DFT results

r2SCAN meta-GGA predicts that Hf2WO4(PO4)2 (space group Pbcn) has a field gradient Vzz (P) of 0.46 ×10²¹ V/m² and a field gradient's asymmetry (P) of 0.78.
r²SCAN+SOC predicts that conduction-band electrons in hexagonal SnTa3S6 (space group P63/mcm) (remark: The undoped crystal's own electrons and holes change the coefficient by 10 μV/K or more up to 10²¹ per cm³ at 300 K, up to 10²¹ at 600 K and up to 10²¹ at 900 K, and the second set's often at heavier doping and lower temperature too. Those values, of which some even have their sign reversed, hang on the overlap, and on giving electrons and holes the same relaxation time. r2SCAN can close a real gap. HSE06 gives these bands no gap) has a Seebeck coefficient at 900 K (doping 1e+18 per cm³) of 32 μV/K, a Seebeck coefficient at 900 K (doping 1e+19 per cm³) of 32 μV/K, a Seebeck coefficient at 900 K (doping 1e+20 per cm³) of 33 μV/K and a Seebeck coefficient at 900 K (doping 1e+21 per cm³) of 40 μV/K.
r2SCAN meta-GGA gives rhombohedral Ag3AmSe3 (space group R-3) a resistivity times mean free path along worst axis of 81.6 ×10⁻¹⁶ Ω m² and a spin polarisation of current of 100 %.
r²SCAN+rVV10 gives CdS (space group R3m) an energy above hull of 0.0 meV/atom, a cohesive energy of 2.99 eV/atom and a density of 4.79 g/cm³. Measurements on CdS (P63mc) find a density of 4.84 g/cm³ (300 K). Measurements on CdS (phase not stated) find a cohesive energy of 128 kcal/mol.
r²SCAN+rVV10 gives monoclinic PmScSiO5 (space group P21/c) a density of 5.11 g/cm³ and an energy above competing phases of 21 meV/atom.
r²SCAN with HSE06 band edges gives Li on Zn's site in Zn5Se4S (space group R3m) (site 3a at 0 0 0) a transition level above valence band (0/-1) of 0.11 eV and a transition level below conduction band (0/-1) of 2.34 eV.
HSE06 hybrid DFT predicts that AgPbMn2Cl8 (space group P-1) has a calculated band gap of 0.0 eV.
r²SCAN+SOC predicts that hole carriers in monoclinic BaSc2F8 (space group C2/m) (remark: The holes are so heavy that they may hop rather than move in bands, which the calculation assumes) has a Seebeck coefficient at 900 K (doping 1e+18 per cm³) of 846 μV/K, a Seebeck coefficient at 900 K (doping 1e+19 per cm³) of 648 μV/K, a Seebeck coefficient at 900 K (doping 1e+20 per cm³) of 449 μV/K and a Seebeck coefficient at 900 K (doping 1e+21 per cm³) of 247 μV/K.
r2SCAN meta-GGA predicts that NaTl (space group P63/mmc) has a resistivity times mean free path along worst axis of 330 ×10⁻¹⁶ Ω m².
r2SCAN meta-GGA predicts that bixbyite Gd2O3 has an electron density of states mass of 0.39 m_e, an effective density of conduction states at 300 K of 6.1e+18 per cm³, a distance to the next conduction band of its spin of 0.34 eV, a distance to the conduction bottom of the other spin of 0.20 eV, a hole mass of 4.9 m_e and a hole density of states mass of 3.9 m_e.
DFT (PBEsol) gives CdLaAg2 (space group R-3m) a lowest optical phonon at the zone centre (negative if imaginary) of 49.87 cm⁻¹.
OFR2 gives tetragonal CoMn3Ni4 (space group P4/mmm) (uniaxial ε_[110] = +2.4%, ε_⊥ = 0) (remark: not the ground state) a magnetic moment of 1.2 μB per atom.